DFT results

Na6Mn5Te8 (space group C2) was studied in r2SCAN, where its volume of the conventional unit cell equals 1164 Å³, its number of atoms in the cell equals 38 and its volume per atom equals 30.63 Å³.

AuIn (space group P63/mmc) was studied in HSE06, where its volume of the conventional unit cell (Z = 2) equals 90.25 Å³ and its volume per atom equals 22.56 Å³.

Within SevenNet-0+D3(BJ) (machine-learned potential), ilmenite-type MgSnO3 (space group R-3) is found to have a volume of the conventional unit cell (hexagonal axes) of 344.1 Å³ and a number of atoms in the cell of 30.

Mg2CoSe3 (space group P-3m1) was studied in r2SCAN+rVV10, where its volume of the conventional unit cell equals 1457 Å³ and its number of atoms in the cell equals 78.

Within r2SCAN, MnPd4In (space group Cmcm) is found to have a volume of the conventional unit cell of 376.1 Å³ and a number of atoms in the cell of 24.

Within PET-OMat-S (machine-learned potential), Zn7S4Se3 (space group R3m) is found to have a volume of the conventional unit cell (hexagonal axes) of 909.0 Å³ and a number of atoms in the cell of 42.

TiVCrAl (space group F-43m) was studied in r2SCAN+rVV10, where its volume of the conventional unit cell (16 atoms) equals 240.0 Å³.

Within r2SCAN, CaPtGa2O5 (space group P2/m) is found to have a volume of the conventional unit cell of 833.0 Å³, a number of atoms in the cell of 72 and a volume per atom of 11.57 Å³.

Mg5ZnO6 (space group P-4m2) was studied in HSE06, where its volume of the conventional unit cell (12 atoms) equals 173.5 Å³ and its volume per atom equals 14.46 Å³.

Within vdW-DF2, wolframite-type ScNbO4 is found to have a volume of the conventional unit cell (12 atoms) of 148.7 Å³.

zinc-blende ZnSe was studied in Stillinger-Weber (force field), where its volume of the conventional unit cell equals 182.2 Å³ and its number of formula units Z equals 4.

Cu2ZnGeSe4 (space group C2) was studied in PET-MAD-S 1.6 (machine-learned potential), where its volume of the conventional unit cell equals 349.4 Å³ and its number of formula units Z equals 2.